DFT results

When Ca2SnS4 (P-1) is calculated with r2SCAN+rVV10, the bulk modulus is 50 GPa.
When cubic AgCaScSn (F-43m, cubic) is calculated with r2SCAN, the bulk modulus is 61 GPa.
We ran r2SCAN on hexagonal BaF2 (P-62m, hexagonal) and found that its bulk modulus is 68 GPa. In experiments on BaF2 (cubic, Fm-3m), the bulk modulus is 57 GPa (polycrystal, 293 K).
When BaMn2P2 (I4/mmm) is calculated with LDA, the bulk modulus is 100 GPa.
We ran r2SCAN+rVV10 on cubic Cl4Li2Mg (Fd-3m, cubic) and found that its bulk modulus is 36 GPa.
When tetragonal AlAu3Ga4Sr2 (P-4m2, tetragonal) is calculated with r2SCAN, the bulk modulus is 76 GPa.
We ran r2SCAN on tetragonal GaTi2V (P4/mmm, tetragonal) and found that its bulk modulus is 130 GPa.
When tetragonal N5Sr2Zr2 (P4/mmm, tetragonal) is calculated with PBEsol, the bulk modulus is 117 GPa.
When tetragonal Ca5GePt2 (I4/mcm, tetragonal) is calculated with r2SCAN, the bulk modulus is 46 GPa.
When rhombohedral Hf3Li2N4 (R-3m, rhombohedral) is calculated with r2SCAN, the bulk modulus is 189 GPa.
We ran PET-MAD-S 1.6 (machine-learned potential) on orthorhombic Al4N3P (Pmm2, orthorhombic) and found that its bulk modulus is 156 GPa.
We ran r2SCAN on cubic Ga12MnY4 (Im-3m, cubic) and found that its bulk modulus is 81 GPa.
We ran SevenNet-0 (machine-learned potential) on monoclinic AlCu4Ga3Te8 (C2, monoclinic) and found that its bulk modulus is 48 GPa.
When tetragonal BaCo2Sn2 (I4/mmm, tetragonal) is calculated with PBEsol, the bulk modulus is 63 GPa.
When Ge2O7Sm2 pyrochlore is calculated with r2SCAN+rVV10, the bulk modulus is 215 GPa.
We ran r2SCAN+rVV10 on tetragonal Ag3Cl10Rb4 (I4/mmm, tetragonal) and found that its bulk modulus is 33 GPa.